Simulation summary

Formula & Symmetry & Theory & Remark & Result \\
\hline
rhombohedral Os-Pt compound Os2Pt & R-3m, #166 & r²SCAN & - & unit-cell volume (hexagonal axes, Z = 6) 259.7 Å³ \\
orthorhombic scandium manganese silicide (Sc5MnSi2) & Cmcm, #63 & GGA-PBE & - & unit-cell volume (Z = 4) 631.4 Å³; volume per atom 19.73 Å³ \\
monoclinic InGa3Sb4Se4 & Cm, #8 & LDA & - & unit-cell volume 694.7 Å³; number of formula units Z 2 \\
tetragonal zirconium vanadium carbide (ZrVC) & I-42d, #122 & r²SCAN & - & unit-cell volume (24 atoms) 335.4 Å³; volume per atom 13.97 Å³ \\
VPd2Zn & P4/mmm & BLYP & - & unit-cell volume (Z = 1) 60.35 Å³ \\
Y3LuPt4Sb4 & P-43m & LDA & - & unit-cell volume (12 atoms) 268.5 Å³ \\
tetragonal sodium bismuth tin oxide (NaBiSn2O6) & P4mm, #99 & MACE-MPA-0 (machine-learned potential) & - & unit-cell volume (10 atoms) 140.2 Å³ \\
zinc-blende ZnS & F-43m, #216 & GGA-PBE & - & unit-cell volume (Z = 4) 160.5 Å³; volume per atom 20.06 Å³ \\
cubic Ti-Co-Al compound Ti8Co17Al7 & Fm-3m, #225 & r²SCAN & - & unit-cell volume 1569 Å³; number of atoms in the cell 128 \\
trigonal radium bismuth magnesium oxide (Ra3Bi2MgO9) & P-3m1, #164 & r²SCAN & - & unit-cell volume 231.0 Å³; number of formula units Z 1; volume per atom 15.40 Å³ \\
tetragonal Pd-In compound Pd5In & P4/mmm, #123 & HSE & - & unit-cell volume 94.90 Å³; number of atoms in the cell 6 \\
monoclinic TiPtSe3Te & Cm, #8 & rVV10 & doubtful: it relaxed to a cell whose proportions differ from the given one's by over 8% & unit-cell volume 289.6 Å³; number of formula units Z 2 \\
hexagonal La-Co-Ni compound LaCo4Ni & P-6m2, #187 & r²SCAN & - & unit-cell volume 87.06 Å³; number of atoms in the cell 6 \\
monoclinic rubidium copper iron chloride (Rb2CuFeCl6) & C2/m, #12 & r2SCAN+U+rVV10 & - & unit-cell volume (Z = 2) 502.6 Å³ \\
rhombohedral indium gallium phosphide (In3Ga5P8) & R3m, #160 & PET-OMAD-S (machine-learned potential) & - & unit-cell volume (hexagonal axes) 1060 Å³; number of formula units Z 3 \\
trigonal Cd6S5Se & P3m1, #156 & PET-MAD-S 1.6+D3(BJ) (machine-learned potential) & - & unit-cell volume (12 atoms) 305.9 Å³ \\
trigonal indium zirconium iodide (InZrI3) & P-31m, #162 & r2SCAN+rVV10 & - & unit-cell volume (Z = 6) 1181 Å³ \\
tetragonal zirconium copper germanide (Zr3Cu4Ge6) & I4/mmm, #139 & r2SCAN+rVV10 & - & unit-cell volume (Z = 2) 412.9 Å³ \\
trigonal gallium copper sulfide (GaCuS2) & P3m1, #156 & GGA-PBEsol & - & unit-cell volume (4 atoms) 66.64 Å³ \\
tetragonal Au-Cu compound AuCu8 & I4/mmm, #139 & r2SCAN+SOC & - & unit-cell volume (Z = 2) 218.5 Å³ \\
TaNbC2 & P4/mmm & r²SCAN & - & unit-cell volume 44.73 Å³; number of atoms in the cell 4 \\
orthorhombic AlB7N8 & Imm2, #44 & GFN1-xTB (tight binding) & doubtful: it relaxed to a cell whose proportions differ from the given one's by over 8% & unit-cell volume 344.8 Å³; number of atoms in the cell 32; volume per atom 10.78 Å³ \\
monoclinic strontium uranium oxide (Sr2U2O7) & Pm, #6 & r2SCAN+U & - & unit-cell volume 174.5 Å³; number of formula units Z 1 \\
rhombohedral CaCdPH & R-3m, #166 & SevenNet-l3i5 (machine-learned potential) & - & unit-cell volume (hexagonal axes, Z = 6) 462.9 Å³ \\